Computed values

When YCu2Al5 (space group #71) is calculated with DFT-r2SCAN, the conventional cell volume is 267.0 Å³ and the number of formula units Z is 2.

We ran DFT-PBEsol on Be2ZnH6 (space group #21) and found that its unit cell volume is 174.1 Å³, its number of atoms in the cell is 18 and its volume per atom is 9.669 Å³.

When strontium selenite (SrSeO3) (space group #14) is calculated with DFT-PBE, the volume of the conventional unit cell (20 atoms) is 344.0 Å³.

When RuAsSe (space group P21/c) is calculated with DFT-r2SCAN, the unit cell volume is 212.0 Å³ and the number of atoms in the cell is 12.

We ran DFT-HSE06 on Y6C3SeS2 (space group C2/m) and found that its unit-cell volume is 462.9 Å³ and its number of atoms in the cell is 24.

When InGa3As3N (space group Pm) is calculated with PET-MAD-S 1.6 (machine-learned potential), the unit-cell volume (Z = 1) is 166.0 Å³.

We ran DFT-PBEsol on BeSiBi2 (space group I-42d) and found that its cell volume V is 428.1 Å³ and its number of formula units Z is 4.

When HfZrSe4 (space group P4/mmm) is calculated with DFT-PBE, the conventional cell volume is 142.3 Å³ and the number of formula units Z is 1.

We ran PET-OMat-S (machine-learned potential) on Ge2Bi2Se2Te3 (space group #8) and found that its unit cell volume (Z = 2) is 571.6 Å³.

We ran MACE-MPA-0 (machine-learned potential) on Li2MgZnH6 (space group #146) and found that its unit-cell volume (hexagonal axes, 30 atoms) is 281.0 Å³.

When Sc2MnIr2Sn (space group #164) is calculated with r2SCAN+rVV10, the conventional cell volume is 102.4 Å³, the number of atoms in the cell is 6 and the volume per atom is 17.07 Å³.

We ran vdW-DF-C09 on Cd3SeTe2 (space group #164) and found that its unit cell volume is 154.7 Å³, its number of atoms in the cell is 6 and its volume per atom is 25.78 Å³.

When Ni4In3Sn2Sb (space group P3m1) is calculated with DFT-PBEsol, the cell volume V (10 atoms) is 183.2 Å³.

We ran optB88-vdW on Sc2Se2Te (space group #160) and found that its volume of the unit cell (hexagonal axes, Z = 3) is 393.7 Å³.

When Co3Pt7 (space group #123) is calculated with r2SCAN+rVV10, the unit-cell volume is 139.7 Å³ and the number of formula units Z is 1.

When Ti2MoAs5 (space group #12) is calculated with r2SCAN+rVV10, the cell volume V is 551.7 Å³ and the number of atoms in the cell is 32.

When ordered Sn0.25Si0.75O2 (space group #156) is calculated with SevenNet-0 (machine-learned potential), the unit-cell volume is 237.8 Å³, the number of atoms in the cell is 12 and the volume per atom is 19.81 Å³.

We ran DFT-r2SCAN on Zr2PN (space group #194) and found that its volume of the unit cell (Z = 2) is 121.3 Å³.

When BaSr3Ge2As4 (space group #4) is calculated with PBEsol+D3(BJ), the unit cell volume is 530.4 Å³ and the number of formula units Z is 2.

When HgSiF6 (space group R-3) is calculated with AM05, the unit cell volume (hexagonal axes, 24 atoms) is 291.9 Å³.

We ran PET-MAD-S 1.6 (machine-learned potential) on Au3CuIn (space group Pmmn) and found that its volume of the conventional unit cell is 184.5 Å³ and its number of atoms in the cell is 10.

When Mo3Sn (space group #129) is calculated with DFT-r2SCAN, the cell volume (8 atoms) is 144.7 Å³ and the volume per atom is 18.09 Å³.

When BaO2 (space group Immm) is calculated with MS2, the unit cell volume is 111.1 Å³, the number of atoms in the cell is 6 and the volume per atom is 18.51 Å³.

We ran MACE-MPA-0 (machine-learned potential) on Ni4AgGa (space group #65) and found that its conventional cell volume is 149.8 Å³ and its number of formula units Z is 2.